Simulation summary

intermetallic RhCu (Pm3̄m)
functional: MS-PBEl
conventional cell volume (Z = 1): 25.42 Å³

intermetallic Cu₂Sn₃Pb (Pn3̄m)
functional: DFT-LDA
conventional cell volume: 262.4 Å³
number of formula units Z: 2

intermetallic ZnPd₂In (P4/mmm)
functional: r²SCAN
conventional cell volume (Z = 1): 62.98 Å³
volume per atom: 15.75 Å³

intermetallic LaSc₂Al (P4/mmm)
functional: r²SCAN
conventional cell volume (4 atoms): 99.80 Å³

PdSiSe (Pca2₁)
functional: r²SCAN+rVV10
conventional cell volume: 212.0 Å³
number of formula units Z: 4

Mo₂CSi (Pmn2₁)
functional: GGA-PBEsol
conventional cell volume (8 atoms): 100.8 Å³
volume per atom: 12.60 Å³

tin cadmium telluride Sn₂CdTe₃ (Fmmm)
functional: r²SCAN+SOC
conventional cell volume: 741.2 Å³
number of formula units Z: 4
volume per atom: 30.88 Å³

strontium gallium selenide Sr₃Ga₂Se₆ (I4/mmm)
functional: r²SCAN
conventional cell volume: 607.1 Å³
number of formula units Z: 2

AgCu2SbS4 (I-42m)
functional: r²SCAN+rVV10
conventional cell volume: 328.5 Å³
number of formula units Z: 2

cesium osmium oxide CsOsO₄ (Pbcn)
functional: r²SCAN+rVV10
conventional cell volume: 499.0 Å³
number of formula units Z: 4

MgLa2CoCd (P4/mmm)
functional: GGA-PBEsol
conventional cell volume (5 atoms): 131.7 Å³

BaMgPd2Zn2 (P-3m1)
functional: r²SCAN-L
conventional cell volume: 129.5 Å³
number of atoms in the cell: 6

K3TaSe3Te (Cmc21)
functional: HSE
conventional cell volume: 1130 Å³
number of atoms in the cell: 32

Ruddlesden-Popper Sr2TiO4 (I4/mmm)
functional: DFT-LDA
conventional cell volume: 181.4 Å³
number of formula units Z: 2

intermetallic Pd₂Al (Pnma)
functional: r²SCAN
conventional cell volume (12 atoms): 172.0 Å³
volume per atom: 14.34 Å³

YPdSi (P63/mmc)
functional: GGA-PBEsol
conventional cell volume: 112.7 Å³
number of formula units Z: 2